Li6FeCl8 (space group I4/mmm) by r2SCAN+U → net moment 0.00 μB/atom
rhombohedral Ca2PBr (space group R-3m) by r2SCAN+rVV10 → gap slope with pressure -78.9 meV/GPa, calculated gap slope with log volume 3.12 eV, calculated least direct gap slope with log volume 2.73 eV, hydrostatic bulk modulus 39.5 GPa
trigonal AgScTe2 (space group P-3m1) by r2SCAN+rVV10 → highest mode slope 4.3 cm-1/GPa, highest mode Gruneisen parameter 1.11, least Gruneisen parameter of modes from 50 cm-1 1.11, bulk modulus 60 GPa
monoclinic AgCdAlTe3 (space group Cm) by r2SCAN+rVV10 and r2SCAN → elastic constant (C44) 17.7 GPa, elastic constant (C55) 16.7 GPa, elastic constant (C66) 10.6 GPa, elastic constant (C15) -2.1 GPa, elastic constant (C25) -4.9 GPa, elastic constant (C35) 6.3 GPa